According to HSEsol, rhombohedral Co3Fe4 (R-3m, no. 166) has a total spin moment per formula unit of 17.54 μB. At the r2SCAN meta-GGA level, monoclinic Pt3Ni3CoFe2 (C2, no. 5) shows a total spin moment per formula unit of 11.42 μB. At the r2SCAN meta-GGA level, rhombohedral RbBrO3 (R3m, no. 160) shows a total spin moment per formula unit of 0.00 μB. At the DFT-LDA level, L10 PdFe (P4/mmm, no. 123) shows a total spin moment per formula unit of 3.19 μB. According to LDA (VWN), RuRhCo (Pmm2) (remark: another spin order may be lower) has a total spin moment per formula unit of 1.56 μB. According to r2SCAN meta-GGA, monoclinic AlCuSi2N4 (Pc, no. 7) has a total spin moment per formula unit of 0.00 μB. According to r2SCAN+D4, AgNb2Se4 (P3m1) has a total spin moment per formula unit of 0.00 μB. According to r2SCAN meta-GGA, cubic Re2Hf (Fd-3m, no. 227) has a total spin moment per formula unit of 0.00 μB. According to r2SCAN meta-GGA, trigonal Ti2Hf2ScAuSrBa5O18 (P3m1, no. 156) has a total spin moment per formula unit of 0.00 μB. According to r2SCAN meta-GGA, V2S5 (Cmmm) has a total spin moment per formula unit of 0.49 μB. At the r2SCAN+rVV10 level, rhombohedral CaSiO6H6 (R3, no. 146) shows a total spin moment per formula unit of 0.00 μB. At the r2SCAN meta-GGA level, rhombohedral Fe5TiSi4 (R-3m, no. 166) shows a total spin moment per formula unit of 0.00 μB. According to r2SCAN meta-GGA, monoclinic CaSr2SbO6 (P2_1/c, no. 14) has a total spin moment per formula unit of 1.0 μB. According to r2SCAN meta-GGA, TiMn2Ge2 (I4/mmm) has a total spin moment per formula unit of 4.91 μB. At the r2SCAN+rVV10 level, CsBa4Ge3 (I4/mcm) (remark: the magnetic order is undecided) shows a total spin moment per formula unit of 0.33 μB. At the r2SCAN+U level, monoclinic Ge2W9O27 (Cm, no. 8) shows a total spin moment per formula unit of 0.13 μB. At the r2SCAN meta-GGA level, trigonal ZnNiP2 (P-3m1, no. 164) shows a total spin moment per formula unit of 0.00 μB. According to r2SCAN meta-GGA, rock salt PaAs has a total spin moment per formula unit of 0.00 μB. At the r2SCAN meta-GGA level, tetragonal Dy2La2Ge2O (I4/mmm, no. 139) (remark: another spin order may be lower) shows a total spin moment per formula unit of 10.05 μB. At the r2SCAN meta-GGA level, Ho2Rh3Ga (R-3m) (remark: 4f moments left out) shows a total spin moment per formula unit of 0.00 μB. At the optPBE-vdW level, tetragonal Pt6CrSb (P4/mmm, no. 123) shows a total spin moment per formula unit of 3.50 μB. At the r2SCAN meta-GGA level, rhombohedral NaRuC2O6 (R-3, no. 148) shows a total spin moment per formula unit of 0.00 μB. At the r2SCAN meta-GGA level, orthorhombic Mn4MoSiC (Cmc2_1, no. 36) shows a total spin moment per formula unit of 2.02 μB. At the GAM level, cubic Mn23C6 (Fm-3m, no. 225) (remark: doubtful) shows a total spin moment per formula unit of 21.56 μB.